First-principles data

At the DFT-r2SCAN level, KZn₂AlS₄ [I4̄2m] shows a unit cell volume (16 atoms) of 353.4 Å³.